Simulation summary

Q: What does r2SCAN give for tetragonal Mn11Pd21 (space group P4/mmm)?
A: The constant-volume heat capacity at 50 K is 243 J/(mol K), the constant-volume heat capacity at 100 K is 547 J/(mol K), the constant-volume heat capacity at 200 K is 720 J/(mol K), the constant-volume heat capacity at 298 K is 762 J/(mol K), the constant-volume heat capacity at 600 K is 790 J/(mol K) and the constant-volume heat capacity at 1000 K is 794 J/(mol K).

Task: estimate the r2SCAN result for monoclinic Y6Ga2S (space group P21/c).
Answer: hull distance 18 meV atom⁻¹, cohesive energy 4.56 eV per atom, DOS at E_F 0.44 per eV per atom, band-structure Sommerfeld coefficient γ_band 9.27 mJ/(mol K²) and calculated density 4.80 g/cm3

Task: estimate the r2SCAN result for reidite-type HfSiO4.
Answer: constant-volume heat capacity at 50 K 9.0 J/(mol K), constant-volume heat capacity at 100 K 30.6 J/(mol K), constant-volume heat capacity at 200 K 71.4 J/(mol K), constant-volume heat capacity at 298 K 97.8 J/(mol K), constant-volume heat capacity at 600 K 131.4 J/(mol K) and constant-volume heat capacity at 1000 K 142.8 J/(mol K)

Q: What does r2SCAN give for rhombohedral CaHfO3 (space group R-3)?
A: The constant-volume heat capacity at 50 K is 14.0 J/(mol K), the constant-volume heat capacity at 100 K is 39.5 J/(mol K), the constant-volume heat capacity at 200 K is 78.5 J/(mol K), the constant-volume heat capacity at 298 K is 98.0 J/(mol K), the constant-volume heat capacity at 600 K is 117.0 J/(mol K) and the constant-volume heat capacity at 1000 K is 121.5 J/(mol K).

Q: What does r2SCAN give for B2 ZrCo?
A: The hull distance is 0.0 meV atom⁻¹, the cohesive energy is 5.53 eV per atom, the DOS at E_F is 0.52 per eV per atom, the band-structure Sommerfeld coefficient γ_band is 2.46 mJ/(mol K²) and the calculated density is 7.54 g/cm3.
As measured, ZrCo (Pm-3m) has a density of 7.7 g/cm³.

Q: What does r²SCAN+U give for La3MoO6 (space group R-3)?
A: The vibrational entropy S_vib at T = 50 K is 18 J/(mol K), the vibrational entropy S_vib at T = 100 K is 64 J/(mol K), the vibrational entropy S_vib at T = 200 K is 161 J/(mol K), the vibrational entropy S_vib at T = 298 K is 239 J/(mol K), the vibrational entropy S_vib at T = 600 K is 398 J/(mol K) and the vibrational entropy S_vib at T = 1000 K is 522 J/(mol K).

Task: estimate the PBEsol+DMFT result for the (1 1 0) face of tetragonal VW2Si6 (space group I4/mmm) (slab thickness = 6.7 Å).
Answer: Sommerfeld coefficient γ 24.912 mJ/(mol K²)

Task: estimate the r2SCAN result for monoclinic CaY2Co (space group C2/m).
Answer: hull distance 45 meV atom⁻¹, cohesive energy 3.78 eV per atom, DOS at E_F 0.76 per eV per atom, band-structure Sommerfeld coefficient γ_band 7.16 mJ/(mol K²) and calculated density 3.95 g/cm3

Task: estimate the r²SCAN+rVV10 result for amorphous 60.8Al2O3-33.3HfO2-5.8Y2O3 (mol%) (remark: a learned potential made the glass).
Answer: vibrational entropy at 300 K 1.84 k_B per atom and E_ZPE 83.7 meV atom⁻¹

Q: What does r²SCAN+rVV10 give for a-Ge31As25Sb13Te31 (remark: a learned potential made the glass)?
A: The vibrational entropy at 300 K is 5.16 k_B per atom and the E_ZPE is 23.6 meV atom⁻¹.

Task: estimate the r2SCAN result for tetragonal Mg2Ru2Sn (space group P4/mbm).
Answer: hull distance 86 meV atom⁻¹, cohesive energy 3.94 eV per atom, DOS at E_F 0.56 per eV per atom, band-structure Sommerfeld coefficient γ_band 6.60 mJ/(mol K²), calculated density 6.72 g/cm3 and formation energy E_f calculated with spin–orbit coupling (SOC) -0.088 eV per atom

Task: estimate the r2SCAN result for C1b MnNiSb.
Answer: constant-volume heat capacity at 50 K 18.3 J/(mol K), constant-volume heat capacity at 100 K 46.5 J/(mol K), constant-volume heat capacity at 200 K 65.7 J/(mol K), constant-volume heat capacity at 298 K 70.5 J/(mol K), constant-volume heat capacity at 600 K 73.8 J/(mol K) and constant-volume heat capacity at 1000 K 74.4 J/(mol K)